{"compound": "tetragonal MnPt9Al2", "space_group": "#123", "method": "DFT (r2SCAN)", "volume of the conventional unit cell [Å³]": 177.6, "number of atoms in the cell": 12}
{"compound": "tetragonal AlAsO4", "space_group": "#82", "method": "MACE-MPA-0 (machine-learned potential)", "cell volume [Å³]": 211.2, "number of formula units Z": 2, "volume per atom [Å³]": 17.60}